{"compound": "Sr3P14", "space_group": "No. 14", "method": "r²SCAN", "highest phonon frequency [cm-1]": 473, "mean phonon frequency [cm-1]": 244, "Debye temperature of the mean phonon frequency [K]": 468, "widest phonon gap [cm-1]": 71, "zero point energy [meV/atom]": 45.3, "isochoric specific heat at 298 K [J/(g K)]": 0.528}
{"compound": "Mn3Ca8N8", "space_group": "No. 12", "method": "r²SCAN", "nearest neighbours (Mn–N) [Å]": 1.71, "nearest neighbours (Ca–N) [Å]": 2.37}
{"compound": "IrRhLaSi2", "space_group": "No. 119", "method": "r²SCAN", "nearest neighbours (Ir–Si) [Å]": 2.41, "nearest neighbours (Rh–Si) [Å]": 2.41, "nearest neighbours (La–Si) [Å]": 3.21}
{"compound": "Nb2PS10", "space_group": "P21212", "method": "r2SCAN+rVV10", "mean Bader basin volume (Nb) [Å³]": 12.1, "mean Bader basin volume (P) [Å³]": 10.0, "mean Bader basin volume (S) [Å³]": 26.2}
{"compound": "ZrHfO4", "space_group": "No. 7", "system": "F–La complex (F_O–La_Hf), ordered mixed crystal", "method": "r²SCAN", "remark": "the host may rearrange around F_O–La_Hf(+2)", "transition level above valence band (+2/+1) [eV]": -0.09}
{"compound": "Cu2RuLa2", "space_group": "No. 12", "method": "r²SCAN", "mean Bader basin volume (La) [Å³]": 23.8, "mean Bader basin volume (Ru) [Å³]": 24.2, "mean Bader basin volume (Cu) [Å³]": 20.8}
{"compound": "C3H9ClSi", "space_group": "P21/m", "system": "+1% biaxial strain in the (100) plane", "method": "HSE06+BSE", "binding energy of the lowest direct exciton [eV]": 1.615, "energy of the lowest bright exciton [eV]": 5.608, "refractive index at 589 nm with excitons": 1.689}
{"compound": "V2Sm5O12", "space_group": "No. 12", "method": "r2SCAN+U", "remark": "4f levels left out", "energy above hull [meV/atom]": 20, "density [g/cm³]": 6.75, "net moment without 4f moments [μB per formula unit]": 0.00}